Simulation summary

Within PBEsol, rhombohedral Zn2STe in R3m (biaxial ε∥ = +0.75%, (0001) plane) is found to have a strain normal to the (0001) plane of -0.449 %.